DFT results

At the r²SCAN+rVV10 with HSE06 band edges level, V3B4 (001) on top of Ag2SO4 (001) (remark: this method failed a lab check: a barrier's change between two metals on one substrate) shows a barrier height Φ_Bn of 0.802 eV and a barrier height Φ_Bp of 2.36 eV.
At the r²SCAN+rVV10 with HSE06 band edges level, Cu3Al (001) on top of Cu2HgGeS4 (110) (remark: this method failed a lab check: a barrier's change between two metals on one substrate) shows a barrier height Φ_Bn of 0.57 eV and a barrier height Φ_Bp of 0.52 eV.
At the r²SCAN with HSE06 band edges level, the TiSi/BAs (110) interface (remark: this method failed a lab check: a barrier's change between two contacts on one III–V crystal; this method failed a lab check: a barrier's change between two nitrides or other such compounds on Si or Ge) shows a barrier height Φ_Bn of 1.21 eV and a barrier height Φ_Bp of 0.55 eV.
At the r²SCAN with HSE06 band edges level, LaGa2 on AlGaN2(0001) (remark: this method failed its lab check) shows a barrier height Φ_Bn of 0.94 eV and a barrier height Φ_Bp of 3.25 eV.
At the r²SCAN with HSE06 band edges level, the ScAl3/N-terminated diamond (100) interface (remark: this method failed its lab check) shows a barrier height Φ_Bn of 2.88 eV and a barrier height Φ_Bp of 2.42 eV.
According to r²SCAN+rVV10 with HSE06 band edges, CuAu3 (100) on top of BeO (10-10) (remark: this method failed a lab check: a barrier's change between two metals on one substrate) has a barrier height Φ_Bn of 5.52 eV and a barrier height Φ_Bp of 4.07 eV.
According to r²SCAN with HSE06 band edges, the TaAl3/Si (110) interface (remark: this method failed its lab check) has a barrier height Φ_Bn of 0.47 eV and a barrier height Φ_Bp of 0.65 eV.
At the r²SCAN+rVV10 with HSE06 band edges level, Ti2GaN (0001) on top of SiGe (110) (remark: this method failed a lab check: a barrier's change between two metals on one substrate) shows a barrier height Φ_Bn of 0.64 eV and a barrier height Φ_Bp of 0.36 eV.
At the r²SCAN with HSE06 band edges level, Gd3Si5 on Si(001), with segregated As (remark: this method failed its lab check; 4f levels left out) shows a barrier height Φ_Bn of 0.50 eV and a barrier height Φ_Bp of 0.62 eV.
According to r²SCAN with HSE06 band edges, Zr2Cu on BeTe(110) (remark: this method failed its lab check) has a barrier height Φ_Bn of 1.44 eV and a barrier height Φ_Bp of 0.97 eV.
At the r²SCAN+rVV10 with HSE06 band edges level, MgCu2 (100) on top of Ba2ZnSb2 (010) (remark: this method failed a lab check: a barrier's change between two metals on one substrate) shows a barrier height Φ_Bn of 0.191 eV and a barrier height Φ_Bp of 0.424 eV.
At the r²SCAN with HSE06 band edges level, IrTe2 on 4H-SiC(000-1) (remark: this method failed its lab check) shows a barrier height Φ_Bn of 1.94 eV and a barrier height Φ_Bp of 1.19 eV.
According to r²SCAN+rVV10 with HSE06 band edges, NiSi2 (111) on top of Er2O2Se (0001), coincidence cell 2 (remark: this method failed a lab check: a barrier's change between two metals on one substrate; 4f levels left out) has a barrier height Φ_Bn of 1.59 eV and a barrier height Φ_Bp of 1.38 eV.
According to r²SCAN with HSE06 band edges, the V/ZnO (10-10) interface (remark: this method failed its lab check) has a barrier height Φ_Bn of -0.29 eV and a barrier height Φ_Bp of 2.79 eV.
According to r²SCAN+rVV10 with HSE06 band edges, Os(0001) on C(001) (diamond structure) has a barrier height Φ_Bn of 4.56 eV.
According to r²SCAN+rVV10 with HSE06 band edges, Pm-3m NdCd(110) on Cm InGa3N4(010) [wurtzite (11-20)] (remark: this method failed a lab check: a barrier's change between two metals on one substrate; 4f levels left out) has a barrier height Φ_Bn of 0.231 eV and a barrier height Φ_Bp of 1.96 eV.
At the r²SCAN with HSE06 band edges level, ZrPd3 on GaN(000-1) (remark: this method failed its lab check) shows a barrier height Φ_Bn of 0.78 eV and a barrier height Φ_Bp of 2.37 eV.
According to r²SCAN+rVV10 with HSE06 band edges, a Ni (001) coating on Ti-ended CaTiO3 (010) has a barrier height Φ_Bn of 0.52 eV.
At the r²SCAN+rVV10 with HSE06 band edges level, Tm (0001) on top of cubic ZrO2 (111) (remark: this method failed a lab check: a barrier's change between two metals on one substrate; 4f levels left out) shows a barrier height Φ_Bn of 0.47 eV and a barrier height Φ_Bp of 4.53 eV.
At the r²SCAN with HSE06 band edges level, the Ta2Ni/Cd2SeTe (110) interface (remark: this method failed its lab check) shows a barrier height Φ_Bn of -0.31 eV and a barrier height Φ_Bp of 1.41 eV.
At the r²SCAN+rVV10 with HSE06 band edges level, an Ag (111) coating on MgWO4 (010) shows a barrier height Φ_Bn of 1.05 eV.
At the r²SCAN+rVV10 with HSE06 band edges level, Fm-3m Au(100) on R-3m AgScO2(01-12) (remark: this method failed a lab check: a barrier's change between two metals on one substrate) shows a barrier height Φ_Bn of 1.95 eV and a barrier height Φ_Bp of 1.57 eV.
At the r²SCAN+rVV10 with HSE06 band edges level, Pd2B (010) on top of YScO3 (001) (remark: this method failed a lab check: a barrier's change between two metals on one substrate) shows a barrier height Φ_Bn of 3.60 eV and a barrier height Φ_Bp of 2.70 eV.
According to r²SCAN+rVV10 with HSE06 band edges, Ag3Sn (100) on top of t-HfO2 (101) (remark: this method failed a lab check: a barrier's change between two metals on one substrate) has a barrier height Φ_Bn of 2.36 eV and a barrier height Φ_Bp of 3.94 eV.